First-principles data

crystal & space group & method & remark & net magnetic moment [μB/formula unit] \\
\hline
iron digermanide & I4/mcm & r²SCAN & other calculations of this phase find no net moment & 1.69 \\
BiCu₂Ba₇ & P3m1 & r²SCAN+rVV10 & - & 0.77 \\